DFT results

At the rev-vdW-DF2 level, a sheet of 2H-CdI2 in P-3m1 (4 layers) shows an energy of cleavage of 0.22 J m⁻².